DFT results

Zr2Ni4ZnAl [P-3m1] by r2SCAN -> reflectance trough wavelength 610 nm, reflectance R(λ_dip) 45 %
ThCr2Si2-type Rh2BaAs2 [No. 139], (105)-oriented surface by r2SCAN -> work function 3.0 eV
hexagonal NbSi2(10-10)/tetragonal CuGaSe2(110) by r²SCAN+rVV10 (remark: this method failed a lab check: work of separation) -> work of separation W_sep 1.55 J m⁻²
MoVSi4 [No. 3] by r2SCAN -> V/N 13 Å3/atom
CdHg2SeS2 [No. 8] by r2SCAN -> compression modulus 56 GPa
BiLa5Te5 [No. 12] by r²SCAN+rVV10 -> ω_p 2.90 eV, root-mean-square Fermi velocity 5.64 ×10⁵ m/s, ρ·λ 33.8 ×10⁻¹⁶ Ω m², min. plasma freq. 2.50 eV, maximum plasma frequency 3.22 eV, resistivity × MFP along the best axis 28.1 ×10⁻¹⁶ Ω m²
SrV2O5 [P21/m], neutral V vacancy, 32-atom cell by PBEsol+DMFT -> long-time d-shell moment in the paramagnet (maximum over sites) 0.981 μB, maximum short-time (τ = 0) d-shell moment 1.623 μB
ZnIr2Sc3 [No. 123] by r2SCAN -> compression modulus 132 GPa